| Crystal | Space group | System | Functional | Remark | Result |
|---|---|---|---|---|---|
| O3SiZn ilmenite | - | for T = 600 K | r²SCAN | - | lattice thermal conductivity (a) 7.3 W/(m K); lattice thermal conductivity (b) 7.3 W/(m K); lattice thermal conductivity (c) 4.0 W/(m K) |
| AsCdPSn | Cc | for T = 600 K | r²SCAN+rVV10 | - | lattice thermal conductivity (a) 4.2 W/(m K); lattice thermal conductivity (b) 4.2 W/(m K); lattice thermal conductivity (c) 4.5 W/(m K) |
| AlFe | P4/mmm | for T = 300 K | r²SCAN | metallic, and in good metals electrons carry most of the heat; the lattice part leaves out scattering by electrons, so may be too high | lattice thermal conductivity 10 W/(m K); isotopically pure lattice thermal conductivity 10 W/(m K); lattice thermal conductivity in 100 nm grains 8.1 W/(m K); lattice thermal diffusivity 3.5 mm²/s; isochoric heat capacity 2.90 MJ/(m³ K); heat capacity weighted anharmonic linewidth percent of frequency 6.8 |
| Ge(TeO3)2 | P21/c | at 300 K | r²SCAN | - | lattice thermal conductivity 7.4 W/(m K); isotopically pure lattice thermal conductivity 7.5 W/(m K); lattice thermal conductivity in 100 nm grains 4.4 W/(m K); lattice thermal diffusivity 3.7 mm²/s; isochoric heat capacity 1.99 MJ/(m³ K); heat capacity weighted anharmonic linewidth percent of frequency 1.3 |
| Ag3P11 | Cm | for T = 300 K | r²SCAN | - | lattice thermal conductivity (a) 2.3 W/(m K); lattice thermal conductivity (b) 2.1 W/(m K); lattice thermal conductivity (c) 1.8 W/(m K) |
| MgCoTeO6 | P-31c | at 600 K | r²SCAN+U | - | lattice thermal conductivity 3.9 W/(m K); isotopically pure lattice thermal conductivity 3.9 W/(m K); lattice thermal conductivity in 100 nm grains 3.2 W/(m K); lattice thermal diffusivity 1.1 mm²/s; isochoric heat capacity 3.57 MJ/(m³ K); heat capacity weighted anharmonic linewidth percent of frequency 3.4 |
| WMoTe3Se | P3m1 | at 600 K | r²SCAN+rVV10 | - | lattice thermal conductivity 10 W/(m K); isotopically pure lattice thermal conductivity 10 W/(m K); lattice thermal conductivity in 100 nm grains 6.2 W/(m K); lattice thermal diffusivity 6.0 mm²/s; isochoric heat capacity 1.68 MJ/(m³ K); heat capacity weighted anharmonic linewidth percent of frequency 0.76 |
| Ba2BiO6Yb | R-3 | for T = 300 K | r²SCAN | - | lattice thermal conductivity 2.2 W/(m K); isotopically pure lattice thermal conductivity 2.2 W/(m K); lattice thermal conductivity in 100 nm grains 2.0 W/(m K); lattice thermal diffusivity 0.96 mm²/s; isochoric heat capacity 2.27 MJ/(m³ K); heat capacity weighted anharmonic linewidth percent of frequency 3.4 |
| AlCa3N3 | P21/c | for T = 300 K | r²SCAN | - | lattice thermal conductivity 3.3 W/(m K); isotopically pure lattice thermal conductivity 3.3 W/(m K); lattice thermal conductivity in 100 nm grains 2.7 W/(m K); lattice thermal diffusivity 1.5 mm²/s; isochoric heat capacity 2.24 MJ/(m³ K); heat capacity weighted anharmonic linewidth percent of frequency 2.5 |
| Gd2HfO5 | Cmcm | for T = 600 K | r²SCAN | - | lattice thermal conductivity (a) 4.7 W/(m K); lattice thermal conductivity (b) 3.3 W/(m K); lattice thermal conductivity (c) 5.4 W/(m K) |
| CaSn2F6 | C2/c | at 300 K | r²SCAN | - | lattice thermal conductivity 1.3 W/(m K); isotopically pure lattice thermal conductivity 1.3 W/(m K); lattice thermal conductivity in 100 nm grains 1.2 W/(m K); lattice thermal diffusivity 0.56 mm²/s; isochoric heat capacity 2.34 MJ/(m³ K); heat capacity weighted anharmonic linewidth percent of frequency 7.5 |
| BaGa12O19 | P63mc | for T = 300 K | r²SCAN | - | lattice thermal conductivity (a) 3.8 W/(m K); lattice thermal conductivity (b) 3.8 W/(m K); lattice thermal conductivity (c) 3.2 W/(m K) |
| BaOSZn | Cmcm | for T = 300 K | r²SCAN | - | lattice thermal conductivity 3.3 W/(m K); isotopically pure lattice thermal conductivity 3.3 W/(m K); lattice thermal conductivity in 100 nm grains 2.3 W/(m K); lattice thermal diffusivity 1.7 mm²/s; isochoric heat capacity 1.92 MJ/(m³ K); heat capacity weighted anharmonic linewidth percent of frequency 3.2 |
| CrF4Sr | I4/mcm | for T = 300 K | r²SCAN+U | - | lattice thermal conductivity (a) 3.7 W/(m K); lattice thermal conductivity (b) 3.7 W/(m K); lattice thermal conductivity (c) 4.3 W/(m K) |
| BiNbO6Ti | P1 | for T = 300 K | r²SCAN | - | lattice thermal conductivity 2.4 W/(m K); isotopically pure lattice thermal conductivity 2.4 W/(m K); lattice thermal conductivity in 100 nm grains 1.9 W/(m K); lattice thermal diffusivity 1.0 mm²/s; isochoric heat capacity 2.39 MJ/(m³ K); heat capacity weighted anharmonic linewidth percent of frequency 3.7 |
| AlO5SrTa | C2/c | for T = 300 K | r²SCAN | - | lattice thermal conductivity (a) 4.9 W/(m K); lattice thermal conductivity (b) 3.1 W/(m K); lattice thermal conductivity (c) 4.7 W/(m K) |
| H4O4P2Sr | C2/c | for T = 300 K | r²SCAN+rVV10 | - | lattice thermal conductivity (c) 4.0 W/(m K) |
| AgCuF4 | P21/c | for T = 300 K | r²SCAN | - | lattice thermal conductivity (a) 2.8 W/(m K); lattice thermal conductivity (b) 2.2 W/(m K); lattice thermal conductivity (c) 1.8 W/(m K) |
| InNTi2 MAX phase | - | for T = 600 K | r²SCAN | metallic, and in good metals electrons carry most of the heat; by r2SCAN, their part is 22 W/(m K) at 300 K; the lattice part leaves out scattering by electrons, so may be too high | lattice thermal conductivity 8.8 W/(m K); isotopically pure lattice thermal conductivity 9.0 W/(m K); lattice thermal conductivity in 100 nm grains 6.5 W/(m K); lattice thermal diffusivity 3.2 mm²/s; isochoric heat capacity 2.75 MJ/(m³ K); heat capacity weighted anharmonic linewidth percent of frequency 1.8 |
| rutile O2Ru | - | for T = 300 K | r²SCAN | - | lattice thermal conductivity (a) 43 W/(m K); lattice thermal conductivity (b) 43 W/(m K); lattice thermal conductivity (c) 81 W/(m K) |
| LiAlSe2 | Pna21 | at 600 K | r²SCAN | - | lattice thermal conductivity (a) 4.1 W/(m K); lattice thermal conductivity (b) 3.8 W/(m K); lattice thermal conductivity (c) 4.5 W/(m K) |
| GeHK | P21/m | for T = 300 K | r²SCAN+rVV10 | - | lattice thermal conductivity 2.9 W/(m K); isotopically pure lattice thermal conductivity 2.9 W/(m K); lattice thermal conductivity in 100 nm grains 2.1 W/(m K); lattice thermal diffusivity 2.1 mm²/s; isochoric heat capacity 1.38 MJ/(m³ K); heat capacity weighted anharmonic linewidth percent of frequency 2.7 |
| BaSn2Sr3 | Pmc21 | for T = 600 K | r²SCAN | - | lattice thermal conductivity 0.49 W/(m K); isotopically pure lattice thermal conductivity 0.49 W/(m K); lattice thermal conductivity in 100 nm grains 0.44 W/(m K); lattice thermal diffusivity 0.47 mm²/s; isochoric heat capacity 1.03 MJ/(m³ K); heat capacity weighted anharmonic linewidth percent of frequency 4.7 |
| Ag2Cu2O3 | I41/amd | for T = 300 K | r²SCAN | - | lattice thermal conductivity (a) 5.9 W/(m K); lattice thermal conductivity (b) 5.9 W/(m K); lattice thermal conductivity (c) 4.6 W/(m K) |